Calculated properties

formula; symmetry; system; theory; remark; calculated Eg [eV]; measured
Rb₄H₄TeS₃; Cm; -; PBE0; -; 2.9; -
2H-niobium disulfide; -; -; r2SCAN; -; 0.2; band gap 0 eV (2H, a metal, no gap)
CsRbCaH₄; I4mm; -; HSE06; -; 4.2; -
WRu₃SiGe; I4/mmm; -; PBEsol; -; 0.0; -
Ge₂O₃; R3̄c; -; G0W0 with spin-orbit coupling; -; 4.6; -
UIr2Ge2; I4/mmm; +3% biaxial strain in the (001) plane; optB86b-vdW; not the ground state; 0.0; -
Sc3MnPd12; P4/mmm; -; r2SCAN; -; 0.0; -
Tl₂Mg₃Cl₈; C2/m; -; r2SCAN+rVV10; -; 4.5; -